Calculated properties

Task: estimate the DFT (r2SCAN) result for Na2Al2O(BO3)2 (P-31c).
Answer: electric field gradient V_zz at Al -0.40 ×10²¹ V/m², Al-site field-gradient asymmetry parameter 0.00, abs(C_Q) for Al 1.43 MHz, max. NQR freq. (Al) 0.429 MHz, electric field gradient V_zz at B 2.67 ×10²¹ V/m² and B-site field-gradient asymmetry parameter 0.00

Task: estimate the r²SCAN+U result for monoclinic Ba7CuFe6F34 (C2/m).
Answer: electric field gradient V_zz at Cu 22.8 ×10²¹ V/m², Cu-site field-gradient asymmetry parameter 0.03, abs(C_Q) for Cu 121 MHz and max. NQR freq. (Cu) 60.6 MHz